Calculated properties

r2SCAN+rVV10 run on Cs3LaY2S6 in C2/m finished: molar heat capacity at constant volume at 50 K = 107 J/(mol K), molar heat capacity at constant volume at 100 K = 199 J/(mol K), molar heat capacity at constant volume at 200 K = 265 J/(mol K), molar heat capacity at constant volume at 298 K = 283 J/(mol K), molar heat capacity at constant volume at 600 K = 295 J/(mol K), molar heat capacity at constant volume at 1000 K = 298 J/(mol K)
DFT-r2SCAN run on olivine LiMgAsO4 finished: molar heat capacity at constant volume at 50 K = 12.6 J/(mol K), molar heat capacity at constant volume at 100 K = 45.5 J/(mol K), molar heat capacity at constant volume at 200 K = 98.0 J/(mol K), molar heat capacity at constant volume at 298 K = 126.0 J/(mol K), molar heat capacity at constant volume at 600 K = 158.2 J/(mol K), molar heat capacity at constant volume at 1000 K = 168.0 J/(mol K)
DFT-r2SCAN run on NaMgBO3 in C2/c finished: molar heat capacity at constant volume at 50 K = 10.8 J/(mol K), molar heat capacity at constant volume at 100 K = 41.4 J/(mol K), molar heat capacity at constant volume at 200 K = 81.0 J/(mol K), molar heat capacity at constant volume at 298 K = 101.4 J/(mol K), molar heat capacity at constant volume at 600 K = 129.6 J/(mol K), molar heat capacity at constant volume at 1000 K = 141.0 J/(mol K)
DFT-r2SCAN run on GdTa7O19 in P-6c2 finished: molar heat capacity at constant volume at 50 K = 84 J/(mol K), molar heat capacity at constant volume at 100 K = 213 J/(mol K), molar heat capacity at constant volume at 200 K = 400 J/(mol K), molar heat capacity at constant volume at 298 K = 502 J/(mol K), molar heat capacity at constant volume at 600 K = 618 J/(mol K), molar heat capacity at constant volume at 1000 K = 651 J/(mol K)
r2SCAN+rVV10 run on CsHoZnSe3 in Cmcm finished: molar heat capacity at constant volume at 50 K = 68.4 J/(mol K), molar heat capacity at constant volume at 100 K = 114.6 J/(mol K), molar heat capacity at constant volume at 200 K = 139.2 J/(mol K), molar heat capacity at constant volume at 298 K = 144.6 J/(mol K), molar heat capacity at constant volume at 600 K = 148.2 J/(mol K), molar heat capacity at constant volume at 1000 K = 149.4 J/(mol K)
r2SCAN+U run on NiSeO3 in Pnma finished: molar heat capacity at constant volume at 50 K = 11.5 J/(mol K), molar heat capacity at constant volume at 100 K = 38.5 J/(mol K), molar heat capacity at constant volume at 200 K = 76.0 J/(mol K), molar heat capacity at constant volume at 298 K = 95.0 J/(mol K), molar heat capacity at constant volume at 600 K = 115.5 J/(mol K), molar heat capacity at constant volume at 1000 K = 121.0 J/(mol K)
r2SCAN+rVV10 run on Sr4SbAsO in I4mm finished: molar heat capacity at constant volume at 50 K = 74.9 J/(mol K), molar heat capacity at constant volume at 100 K = 126.0 J/(mol K), molar heat capacity at constant volume at 200 K = 156.8 J/(mol K), molar heat capacity at constant volume at 298 K = 165.9 J/(mol K), molar heat capacity at constant volume at 600 K = 172.2 J/(mol K), molar heat capacity at constant volume at 1000 K = 173.6 J/(mol K)
r2SCAN+U run on Co2FeSnO6 in R3 finished: molar heat capacity at constant volume at 50 K = 17 J/(mol K), molar heat capacity at constant volume at 100 K = 62 J/(mol K), molar heat capacity at constant volume at 200 K = 142 J/(mol K), molar heat capacity at constant volume at 298 K = 187 J/(mol K), molar heat capacity at constant volume at 600 K = 230 J/(mol K), molar heat capacity at constant volume at 1000 K = 242 J/(mol K)